Task: estimate the DFT-r2SCAN result for a (001)-oriented Ca$_2$Pd$_2$Sb surface (C2/c) (top layer half a plane of Sb, then Ca).
Answer: work function 3.44 eV

Task: estimate the DFT-HSE06 result for the (010) surface of Ru5Rh (Cm) (6.7 Å film).
Answer: work function 4.48 eV